Computed values

crystal	symmetry	theory	conventional cell volume (Z = 1) [Å³]
Au$_2$VNb	P4/mmm	DFT (r2SCAN)	65.31